DFT results

r²SCAN+rVV10 predicts that ordered Rb₀.₅K₀.₅LiO [P4/nmm, no. 129] has a unit-cell volume of 165.4 Å³, a number of atoms in the cell of 12 and a volume per atom of 13.78 Å³.
PET-OMAD-S (machine-learned potential) predicts that cubic AgCl₆Cs₂In has a conventional cell volume (40 atoms) of 1119 Å³.
DFT (r2SCAN) gives Mo₂Ru [I4/mmm, no. 139] a cell volume V (6 atoms) of 91.16 Å³.
rev-vdW-DF2 predicts that TaWTe4 [P-6m2] has a cell volume (6 atoms) of 157.0 Å³ and a volume per atom of 26.17 Å³.